Calculated properties

## KNaPuF$_{6}$ [P$\bar{3}$1c]
r2SCAN+U results
magnetic moment: 0.4 μB/atom

## CoNiPd$_{4}$Si$_{3}$ [Amm2]
r2SCAN results
remark: the magnetic order is undecided
magnetic moment: 0.2 μB/atom

## CuZn$_{4}$AlS$_{6}$ [C2]
HSE06 results
magnetic moment: 0.0 μB/atom

## HfNi$_{12}$Al$_{3}$ [P4/mmm]
r2SCAN results
magnetic moment: 0.2 μB/atom

## Bi$_{2}$MnTiO$_{6}$ [R3]
r2SCAN+U results
magnetic moment: 0.0 μB/atom

## AgReCl$_{6}$ [R$\bar{3}$]
r2SCAN results
magnetic moment: 0.2 μB/atom

## CsGa$_{3}$Te$_{8}$Cl$_{12}$ [Pm]
r2SCAN+rVV10 results
magnetic moment: 0.0 μB/atom

## Ni$_{3}$Rh$_{4}$Ge [I4/mmm]
r2SCAN results
magnetic moment: 0.7 μB/atom

## SrCa$_{3}$Pb$_{2}$Sn$_{2}$Po$_{6}$Te$_{2}$ [Fmmm]
r2SCAN+rVV10 results
magnetic moment: 0.0 μB/atom

## Re3B [R-3c]
r2SCAN results
magnetic moment: 0.0 μB/atom

## MnFe$_{2}$Si [Fm$\bar{3}$m], +2% biaxial strain in the (001) plane, other dimensions held
LDA results
magnetic moment: 0.7 μB/atom
lab value: unstrained MnFe2Si (L2_1, Fm-3m): saturation moment per atom 0.583 μB

## KNiGaF6 [P312]
PBEsol results
magnetic moment: 0.2 μB/atom

## FeAlSb [P3m1]
r2SCAN+rVV10 results
remark: the magnetic order is undecided
magnetic moment: 0.8 μB/atom

## CrO$_{2}$F$_{2}$ [P2$_{1}$/c]
r2SCAN+rVV10 results
magnetic moment: 0.0 μB/atom

## Cr$_{3}$NiIr$_{4}$ [I4/mmm]
r2SCAN results
magnetic moment: 0.0 μB/atom

## PdSe$_{2}$I$_{6}$ [P$\bar{1}$]
optB86b-vdW results
magnetic moment: 0.0 μB/atom

## Ca$_{4}$Ti$_{4}$O$_{11}$ [P1]
r2SCAN+U results
magnetic moment: 0.0 μB/atom

## Pb$_{15}$NbTe$_{24}$ [P1]
r2SCAN+rVV10 results
magnetic moment: 0.0 μB/atom

## Mg3TaO2N2 [P4/mmm]
r2SCAN results
magnetic moment: 0.0 μB/atom

## Ca$_{2}$Ni$_{7}$ZnAs$_{3}$ [I$\bar{4}$m2]
r2SCAN results
magnetic moment: 0.0 μB/atom

## HfOBr$_{2}$ [Immm]
vdW-DF-cx results
magnetic moment: 0.0 μB/atom

## RhCo(1 1 0) surface [I4$_{1}$/amd], 6.4 Å film
r2SCAN+rVV10 results
magnetic moment: 1.6 μB/atom

## CsCl-type CoSi [Pm-3m], -4.5% biaxial strain in the (001) plane, other dimensions held
LDA results
magnetic moment: 0.1 μB/atom

## C$_{14}$H$_{24}$N$_{2}$NiO$_{15}$P$_{4}$ [C2/c], at 4 GPa
DD-r2SCANH results
magnetic moment: 0.0 μB/atom